Calculated properties

With DFT-r2SCAN, we obtain for Er₂BiTe [R3̄m, rhombohedral] (remark: doubtful: the cell isn't fully relaxed) a unit-cell volume (hexagonal axes) of 381.8 Å³ and a number of atoms in the cell of 12.
With DFT-r2SCAN, we obtain for Hf9Pd11 [I4/m] a unit-cell volume of 717.2 Å³ and a number of formula units Z of 2.
Calculations on wurtzite MgTe [P63mc] with DFT-PBEsol yield a unit-cell volume (4 atoms) of 133.5 Å³.
Calculations on TiWB₂ [Amm2, orthorhombic] with rev-vdW-DF2 yield a unit-cell volume of 81.88 Å³ and a number of formula units Z of 2.
With GFN1-xTB (tight binding), we obtain for GaAl₂As₃ [I4̄m2, tetragonal] a unit-cell volume of 269.3 Å³ and a number of formula units Z of 2.
Calculations on Zr₅In₂Sn [I4/mmm, tetragonal] with PET-OMat-S (machine-learned potential) yield a unit-cell volume (16 atoms) of 356.7 Å³.
Calculations on Co₄Ag₃In₃Sn₂ [R3m, rhombohedral] with DFT-PBEsol (remark: not the ground state) yield a unit-cell volume (hexagonal axes, Z = 3) of 652.6 Å³.
Calculations on Zr₂SiO₆ [C2/c, monoclinic] with DFT-PBE yield a unit-cell volume (Z = 4) of 439.2 Å³.
With DFT-PBE, we obtain for W₃Mo [R3̄m, rhombohedral] a unit-cell volume (hexagonal axes) of 192.9 Å³ and a number of formula units Z of 3.
Calculations on Ca2RhB [R3m] with r²SCAN+rVV10 yield a unit-cell volume (hexagonal axes, Z = 3) of 268.3 Å³.
Calculations on BaMgY₂O₅ [Immm, orthorhombic] with DFT-HSE06 yield a unit-cell volume of 245.8 Å³, a number of atoms in the cell of 18 and a volume per atom of 13.65 Å³.
With DFT-PBEsol, we obtain for SrMnSnSb [Cmcm, orthorhombic] a unit-cell volume of 414.5 Å³ and a number of atoms in the cell of 16.